r2SCAN+rVV10 predicts that LiPrAg2P2 (P-3m1) has a mass density of 6.43 g/cc and an energy above the lowest-energy combination of other phases of 27 meV/atom. r2SCAN predicts that MgTa2N4 (No. 63) has a mass density of 9.45 g/cc, an energy above the lowest-energy combination of other phases of 89 meV/atom and a cohesive energy per atom of 6.46 eV per atom. r2SCAN+rVV10 gives Cu5O4F (No. 1) a mass density of 6.16 g/cc, an energy above the lowest-energy combination of other phases of 34 meV/atom and a cohesive energy per atom of 4.18 eV per atom. r2SCAN gives Co7Si (No. 42) a mass density of 8.61 g/cc, a cohesive energy per atom of 4.77 eV per atom and a Fermi-level density of states of 0.88 per eV per atom. r2SCAN gives amorphous calcium-zirconium-magnesium-phosphorus (70 at.% Ca, 20 at.% Zr, 5 at.% Mg and 5 at.% P) (remark: a learned potential made the glass; the alloy has partly unmixed) a ρ of 2.24 g/cc. rev-vdW-DF2 predicts that InGaS3 (No. 36) has a mass density of 4.13 g/cc and an energy above the lowest-energy combination of other phases of -7 meV/atom. rev-vdW-DF2 predicts that SnSb2 (No. 166) has a mass density of 6.68 g/cc and a Fermi-level density of states of 0.536 per eV per atom. r2SCAN gives Rb2K2Zn2SiGe (No. 8) (Cm order with 67% unlike pairs) a mass density of 3.060 g/cc, a ⟨dNN⟩ of 2.972 angstrom, a lattice parameter a of 14.70 angstrom, a cell length b of 10.69 angstrom, a c-axis lattice parameter of 10.02 angstrom and a β (conventional cell) of 96.17 °.